{"formula": "cubic intermetallic CeSn₃", "sg": "Pm-3m", "xc": "DFT-r2SCAN", "N_5d(EF) of Ce in states/(eV·Ce atom)": 0.41, "N_4f(EF) of Ce in states/(eV·Ce atom)": 1.10, "N_5s(EF) of Sn in states/(eV·Sn atom)": 0.077, "N_5p(EF) of Sn in states/(eV·Sn atom)": 0.40}
{"formula": "monoclinic intermetallic Ni₇Pd₃", "sg": "C2/m", "xc": "DFT-r2SCAN", "N_3d(EF) of Ni in states/(eV·Ni atom)": 1.32, "N_4d(EF) of Pd in states/(eV·Pd atom)": 0.46}
{"formula": "tetragonal intermetallic WPt₃", "sg": "I4/mmm", "xc": "DFT-r2SCAN", "N_5d(EF) of W in states/(eV·W atom)": 1.47, "N_5d(EF) of Pt in states/(eV·Pt atom)": 0.33}
{"formula": "orthorhombic intermetallic La₁₂Ga₅Al", "sg": "Immm", "xc": "DFT-r2SCAN", "N_5d(EF) of La in states/(eV·La atom)": 0.89, "N_4f(EF) of La in states/(eV·La atom)": 0.085, "N_4s(EF) of Ga in states/(eV·Ga atom)": 0.017, "N_4p(EF) of Ga in states/(eV·Ga atom)": 0.44, "N_3p(EF) of Al in states/(eV·Al atom)": 0.46}
{"formula": "Mg14ZnIn", "sg": "P4/mmm", "xc": "DFT-r2SCAN", "N_3d(EF) of Zn in states/(eV·Zn atom)": 0.005, "N_5s(EF) of In in states/(eV·In atom)": 0.052, "N_5p(EF) of In in states/(eV·In atom)": 0.53}
{"formula": "YIrPO", "sg": "P4/nmm", "xc": "DFT-r2SCAN", "N_4d(EF) of Y in states/(eV·Y atom)": 0.12, "N_5d(EF) of Ir in states/(eV·Ir atom)": 0.27, "N_3p(EF) of P in states/(eV·P atom)": 0.29, "N_2p(EF) of O in states/(eV·O atom)": 0.032}
{"formula": "orthorhombic ordered LaGe₁.₅Si₀.₅", "sg": "Pmm2", "xc": "DFT-r2SCAN", "N_5d(EF) of La in states/(eV·La atom)": 0.60, "N_4f(EF) of La in states/(eV·La atom)": 0.15, "N_4s(EF) of Ge in states/(eV·Ge atom)": 0.085, "N_4p(EF) of Ge in states/(eV·Ge atom)": 0.31, "N_3p(EF) of Si in states/(eV·Si atom)": 0.29}
{"formula": "CaNi2Zn10", "sg": "Fmmm", "xc": "DFT-r2SCAN", "N_3d(EF) of Ca in states/(eV·Ca atom)": 0.71, "N_3d(EF) of Ni in states/(eV·Ni atom)": 0.54, "N_3d(EF) of Zn in states/(eV·Zn atom)": 0.009}
{"formula": "tetragonal barium gold aluminum silicide BaAuAl₂Si", "sg": "I4mm", "xc": "DFT-r2SCAN", "N_5d(EF) of Ba in states/(eV·Ba atom)": 0.40, "N_5d(EF) of Au in states/(eV·Au atom)": 0.068, "N_3p(EF) of Al in states/(eV·Al atom)": 0.30, "N_3p(EF) of Si in states/(eV·Si atom)": 0.18}
{"formula": "Ni3Cu2", "sg": "R-3m", "xc": "DFT-r2SCAN", "N_3d(EF) of Ni in states/(eV·Ni atom)": 0.87, "N_3d(EF) of Cu in states/(eV·Cu atom)": 0.11}
{"formula": "monoclinic intermetallic TaPt₃", "sg": "P2₁/m", "xc": "DFT-r2SCAN", "N_5d(EF) of Ta in states/(eV·Ta atom)": 0.48, "N_5d(EF) of Pt in states/(eV·Pt atom)": 0.19}
{"formula": "monoclinic intermetallic ScAgAu₄", "sg": "C2/m", "xc": "DFT-r2SCAN", "N_3d(EF) of Sc in states/(eV·Sc atom)": 0.78, "N_4d(EF) of Ag in states/(eV·Ag atom)": 0.087, "N_5d(EF) of Au in states/(eV·Au atom)": 0.074}